According to DFT-PBEsol, BaCaIrGa (space group R3m) has a unit-cell volume (hexagonal axes) of 375.7 Å³ and a number of formula units Z of 3.
At the DFT (r2SCAN) level, VFeCoPt (space group Pmmm) (remark: doubtful) shows a unit-cell volume of 51.32 Å³ and a number of formula units Z of 1.